Simulation summary

formula	symmetry	functional	result
PtBe4Al intermetallic	F-43m	r2SCAN meta-GGA	volume of the unit cell 236.6 Å³; number of formula units Z 4
KNaPd intermetallic	P63/mmc	r2SCAN meta-GGA	conventional cell volume 163.6 Å³; number of formula units Z 2; volume per atom 27.26 Å³
Hg2SbTe	C2/m	r2SCAN meta-GGA	unit cell volume (16 atoms) 583.2 Å³
RuO2	P42/mnm	GFN1-xTB (tight binding)	conventional cell volume 63.30 Å³; number of formula units Z 2